{"formula": "Pb₃CdS₂Se₂", "sg": "R3̄m, no. 166", "xc": "MACE-MPA-0 (machine-learned potential)", "ΔEf [eV per atom]": -0.53}
{"formula": "ordered W₀.₄Mo₀.₆N", "sg": "P6̄m2, no. 187", "xc": "PBEsol", "frequency of the lowest Γ-point optical mode (negative values denote imaginary frequencies) [cm-1]": 65.21}
{"formula": "PdPt₃Ga₂", "sg": "Pmc2₁, no. 26", "xc": "r2SCAN", "palladium 4d occupation number per atom": 9.3, "centre of gravity of the occupied Pd 4d states with respect to the Fermi energy [eV]": -3.01, "platinum 5d occupation number per atom": 9.0, "centre of gravity of the occupied Pt 5d states with respect to the Fermi energy [eV]": -3.41, "gallium 4s occupation number per atom": 1.1, "centre of gravity of the occupied Ga 4s states with respect to the Fermi energy [eV]": -7.59}
{"formula": "β-LaSc3(BO3)4", "sg": "R32", "xc": "HSE06", "calculated Eg^dir [eV]": 6.48}
{"formula": "tin(II) phenylphosphonate (C₆H₅O₃PSn)", "sg": "Cc, no. 9", "case": "electron carriers", "xc": "r²SCAN + SOC", "highest power factor normalised by the relaxation time at 300 K [×10¹⁰ W/(m K² s)]": 13, "highest power factor normalised by the relaxation time at 600 K [×10¹⁰ W/(m K² s)]": 19, "highest power factor normalised by the relaxation time at 900 K [×10¹⁰ W/(m K² s)]": 18}
{"formula": "CaMg₂MnSe₄", "sg": "I4/mmm, no. 139", "case": "300 K", "xc": "r2SCAN", "ω at 50% κph accumulation [cm-1]": 43, "ω at 90% κph accumulation [cm-1]": 156}
{"formula": "MgNiSi2O6", "sg": "C2/c", "xc": "r²SCAN+U", "magnetic moment per atom [μ_B/atom]": 0.00}
{"formula": "barium hydroxide iodide (Ba(OH)I)", "sg": "Pnma, no. 62", "case": "N_O", "xc": "r²SCAN+rVV10 with HSE06 band edges", "PL band width W(300 K) for hole capture by the -1 state [eV]": 0.51}
{"formula": "monoclinic aluminum orthoniobate", "case": "positive charge carriers (holes)", "xc": "HSE06 + SOC", "highest power factor normalised by the relaxation time at 300 K [×10¹⁰ W/(m K² s)]": 15, "highest power factor normalised by the relaxation time at 600 K [×10¹⁰ W/(m K² s)]": 26, "highest power factor normalised by the relaxation time at 900 K [×10¹⁰ W/(m K² s)]": 30}
{"formula": "CsGeSbBr₆", "sg": "P312, no. 149", "case": "with the lattice vectors of CsSnSbBr₆", "xc": "HSE06", "calculated lowest direct bandgap [eV]": 3.269}
{"formula": "RuRhGaSn", "sg": "F4̄3m, no. 216", "xc": "r2SCAN", "interband part of Im ε(ω) at a photon energy of 0.5 eV": 38, "interband part of Im ε(ω) at a photon energy of 0.75 eV": 29, "interband part of Im ε(ω) at a photon energy of 1 eV": 25, "interband part of Im ε(ω) at a photon energy of 1.25 eV": 23, "interband part of Im ε(ω) at a photon energy of 1.5 eV": 20, "interband part of Im ε(ω) at a photon energy of 2 eV": 20}
{"formula": "melt-quenched amorphous Si₇C₅₃H₄₀ (1.927 g/cm3)", "xc": "r²SCAN+rVV10", "remark": "a learned potential made the glass", "P [GPa]": 6.1}
{"formula": "Rb₂Co₂PtS₄", "sg": "Fmmm, no. 69", "xc": "r2SCAN", "mean net atomic charge of Rb from Bader analysis [e]": 0.83, "mean net atomic charge of Co from Bader analysis [e]": 0.65, "mean net atomic charge of Pt from Bader analysis [e]": 0.03, "mean net atomic charge of S from Bader analysis [e]": -0.75}
{"formula": "Gd₅CuBi₃", "sg": "P6₃/mcm, no. 193", "xc": "r²SCAN+rVV10", "magnetisation μ0M [T]": 1.90, "spin polarization of the density of states at the Fermi level [%]": 64}
{"formula": "Sc₆MoO₁₂(0001) slab", "sg": "R3̄, no. 148", "case": "terminated by 3 O over 3 O and 3 Sc", "xc": "r2SCAN", "perpendicular relaxation of the outermost oxygen atoms away from the slab's central plane [angstrom]": -0.04}
{"formula": "Ca₃Ga₂N₄", "sg": "C2/c, no. 15", "xc": "r2SCAN", "calculated Eg^dir [eV]": 2.56}
{"formula": "BeAl₂SiN₄(1 1 0) slab", "sg": "I4̄2m, no. 121", "case": "terminated by Al₂N₂ over BeSiN₂, from the bulk band edges", "xc": "HSE06", "CBM depth below vacuum [eV]": 1.84}
{"formula": "ThIrBC", "sg": "P4/nmm, no. 129", "xc": "r2SCAN", "magnitude of e²qQ/h at the B site [MHz]": 1.29, "B NQR frequency ν_NQR (highest line) [MHz]": 0.645, "carbon electric field gradient (EFG) asymmetry parameter": 0.00}
{"formula": "Ti2Ni-type Hf₂Pt", "xc": "r2SCAN", "bulk modulus divided by modulus of rigidity": 2.21, "compressional wave velocity [km s⁻¹]": 4.12, "shear wave velocity [km s⁻¹]": 2.19, "average speed of sound [km s⁻¹]": 2.45, "Debye temperature TD [K]": 268, "minimum lattice thermal conductivity κ_min [W/m·K]": 0.64}
{"formula": "tetragonal arsenic anhydride", "case": "Cl_O, Wyckoff site 8b, x = 0.16, y = 0.26, z = 0.77, at equilibrium with the host's decomposition phases", "xc": "r²SCAN with HSE06 band edges", "defect formation energy at the valence band maximum (q = +1) [eV]": 0.10, "defect formation energy at the valence band maximum (q = -1) [eV]": 6.43}
{"formula": "Ta₇V₆", "sg": "R3̄m, no. 166", "xc": "r2SCAN", "DOS(EF) (with SOC) [per eV per atom]": 0.99, "binding energy per atom relative to free atoms (SOC included) [eV per atom]": 6.25}
{"formula": "YMgAgIn", "sg": "F4̄3m, no. 216", "xc": "r2SCAN", "interband part of Im ε(ω) at a photon energy of 0.5 eV": 12, "interband part of Im ε(ω) at a photon energy of 0.75 eV": 13, "interband part of Im ε(ω) at a photon energy of 1 eV": 22, "interband part of Im ε(ω) at a photon energy of 1.25 eV": 29, "interband part of Im ε(ω) at a photon energy of 1.5 eV": 21, "interband part of Im ε(ω) at a photon energy of 2 eV": 15}
{"formula": "1T-CrTe2", "sg": "P-3m1", "xc": "r²SCAN+rVV10", "atomic volume [Å3/atom]": 26.0}
{"formula": "Ru₂Ir", "sg": "Cmcm, no. 63", "xc": "r2SCAN", "atomic volume [Å3/atom]": 13.7}